DFT results

| crystal | space group | method | result |
|---|---|---|---|
| monoclinic BiPTa2O4S4 | Cm | PBE | cell volume V (Z = 2) 512.5 Å³; volume per atom 21.35 Å³ |
| monoclinic LiNbO3 (lithium niobate) | C2/m | SevenNet-l3i5 (machine-learned potential) | cell volume V 259.0 Å³; number of formula units Z 4 |
| Al5P3As2 | R3m | PET-MAD-S 1.6 (machine-learned potential) | unit cell volume (hexagonal axes) 643.8 Å³; number of formula units Z 3 |
| rhombohedral Sr5Al9 | R-3m | PBE | unit cell volume (hexagonal axes) 1064 Å³; number of atoms in the cell 42 |
| trigonal MgSnN2 (magnesium tin nitride) | P3m1 | PBEsol+D3(BJ) | unit cell volume 56.35 Å³; number of formula units Z 1 |
| rhombohedral YCo14Ni6Al2B6 | R3m | r²SCAN | unit cell volume (hexagonal axes) 878.7 Å³; number of atoms in the cell 87; volume per atom 10.10 Å³ |
| rhombohedral Si4C | R-3m | MEAM (force field) | unit-cell volume (hexagonal axes) 486.1 Å³; number of formula units Z 6 |
| Y5AuSe4 | I4/m | r²SCAN | conventional cell volume 490.2 Å³; number of formula units Z 2; volume per atom 24.51 Å³ |
| tetragonal NbZrO4 | P4/mmm | PBEsol | volume of the conventional unit cell (6 atoms) 62.74 Å³; volume per atom 10.46 Å³ |
| triclinic LuZrCl7 | P-1 | PBE | volume of the conventional unit cell (18 atoms) 736.7 Å³ |
| trigonal YBiO3 | P-3m1 | r²SCAN | unit-cell volume 144.9 Å³; number of atoms in the cell 10 |
| AuCu5 | Cmmm | r²SCAN+SOC | cell volume V 149.8 Å³; number of formula units Z 2 |
| hexagonal CoAg | P-6m2 | EAM (force field) | unit cell volume (Z = 1) 28.56 Å³ |
| GeSc2Te4 | I-4m2 | PET-MAD-S 1.6 (machine-learned potential) | volume of the unit cell (Z = 2) 413.4 Å³ |
| diamond-cubic germanium | Fd-3m | r²SCAN | conventional cell volume 182.9 Å³; number of atoms in the cell 8; volume per atom 22.86 Å³ |
| tetragonal TiAgAl2 | I-4m2 | r²SCAN | cell volume V 129.7 Å³; number of atoms in the cell 8 |
| A15 Mo3Pt | - | r²SCAN+rVV10 | cell volume V 122.9 Å³; number of formula units Z 2; volume per atom 15.36 Å³ |
| rhombohedral PdAu12In6 | R-3 | r²SCAN | cell volume (hexagonal axes, Z = 3) 1100 Å³ |
| orthorhombic ZrTiSi2 | Pmc21 | PBE | volume of the conventional unit cell 131.6 Å³; number of formula units Z 2; volume per atom 16.45 Å³ |
| gamma-CuBr | F-43m | LDA | cell volume V 166.6 Å³; number of atoms in the cell 8; volume per atom 20.83 Å³ |
| trigonal KAgReCl6 | P312 | MACE-MPA-0 (machine-learned potential) | unit cell volume 276.5 Å³; number of atoms in the cell 9; volume per atom 30.72 Å³ |
| rhombohedral Li4CuBr5 | R3m | HSE06 | unit-cell volume (hexagonal axes, Z = 3) 741.3 Å³; volume per atom 24.71 Å³ |
| Ti2C | Fd-3m | SevenNet-0 (machine-learned potential) | volume of the unit cell 643.7 Å³; number of atoms in the cell 48 |
| Cs2HfWCl6 | P-3m1 | PET-MAD-S 1.6 (machine-learned potential) | unit cell volume (10 atoms) 272.9 Å³ |
| hexagonal LaPtGa | P-6m2 | r²SCAN | cell volume V (Z = 1) 68.58 Å³ |
| monoclinic Ba2ZnV2O8 | P21/c | BEEF-vdW | unit cell volume 836.2 Å³; number of atoms in the cell 52; volume per atom 16.08 Å³ |
| monoclinic Sr2BiSbO4BrCl | Pm | HSE06 | unit cell volume 223.9 Å³; number of formula units Z 1; volume per atom 22.39 Å³ |
| rhombohedral CaSb2Te4 | R-3m | r²SCAN+rVV10 | unit cell volume (hexagonal axes, 21 atoms) 691.3 Å³; volume per atom 32.92 Å³ |
| monoclinic BaAu3GaS4 | C2/m | r²SCAN | cell volume (Z = 4) 895.7 Å³ |
| tetragonal LaIrGa3 | I4mm | r²SCAN | conventional cell volume 198.9 Å³; number of formula units Z 2 |
| bcc indium | - | SevenNet-0 (machine-learned potential) | cell volume (2 atoms) 55.68 Å³ |
| Zn2VN3 | Cmc21 | r²SCAN | conventional cell volume 275.0 Å³; number of formula units Z 4 |